1. PtPdFe2 [Pmmm, #47]: PET-OMat-S (machine-learned potential) unit cell volume 55.59 Å³, number of formula units Z 1, volume per atom 13.90 Å³
2. K2ZnO2 [Immm, #71]: AM05 unit cell volume 175.4 Å³, number of formula units Z 2
3. hcp aluminum [P6_3/mmc, #194]: PBE unit cell volume 33.35 Å³, number of atoms in the cell 2, volume per atom 16.67 Å³
4. orthorhombic nickel germanide [Pnma, #62]: rVV10 unit cell volume (Z = 4) 113.0 Å³
5. Hf2Co [P-3m1, #164]: PBEsol unit cell volume (Z = 2) 103.6 Å³, volume per atom 17.26 Å³
6. BaHg2PAs [P4mm, #99]: r2SCAN unit cell volume (5 atoms) 152.2 Å³
7. Mg5S3SeTe [Imm2]: PET-MAD-S 1.6 (machine-learned potential) unit cell volume (20 atoms) 507.1 Å³
8. KLiSn2 [I4_1/acd, #142]: r2SCAN+rVV10 unit cell volume 2270 Å³, number of formula units Z 16
9. monoclinic double perovskite Sr2YbNbO6: LDA unit cell volume (20 atoms) 264.8 Å³
10. Rb2ZnSnTe4 [I-42m, #121]: HSE06 unit cell volume (Z = 2) 582.5 Å³, volume per atom 36.41 Å³
11. Ba3Sr2Ge3 [Ima2, #46]: PBE unit cell volume (32 atoms) 1164 Å³, volume per atom 36.36 Å³
12. rock-salt silver chloride: r2SCAN unit cell volume 170.1 Å³, number of atoms in the cell 8, volume per atom 21.27 Å³
13. Sr2AlO3 [Immm, #71]: r2SCAN unit cell volume 174.1 Å³, number of atoms in the cell 12
14. Ba2NiPoO6 [C2/m, #12]: r2SCAN+U unit cell volume (Z = 4) 592.0 Å³, volume per atom 14.80 Å³
15. MnGaGe [P4/nmm, #129]: r2SCAN unit cell volume 97.32 Å³, number of atoms in the cell 6
16. Al3As2Sb [I-4m2, #119]: LDA unit cell volume 291.2 Å³, number of formula units Z 2
17. EuPtSn2Si [I4mm, #107]: HSE06 unit cell volume (Z = 2) 229.5 Å³, volume per atom 22.95 Å³
18. hexagonal cadmium selenide: PET-OMat-S (machine-learned potential) unit cell volume (Z = 2) 119.6 Å³
19. GaAlSb2 [P2_1/m, #11]: PBEsol unit cell volume 234.4 Å³, number of formula units Z 2, volume per atom 29.30 Å³
20. Li5Hg2Bi5 [I4mm, #107]: r2SCAN+rVV10 unit cell volume 571.0 Å³, number of formula units Z 2
21. Ca3MnVO6 [R-3c, #167]: PBE+U unit cell volume (hexagonal axes, 66 atoms) 817.7 Å³
22. KLaSe2 [R-3m, #166]: WC unit cell volume (hexagonal axes) 378.9 Å³, number of formula units Z 3
23. MgCdSnS3 [P3m1, #156]: r2SCAN unit cell volume (Z = 1) 125.5 Å³
24. RbBrF [I4/mmm, #139]: r2SCAN unit cell volume (Z = 4) 320.4 Å³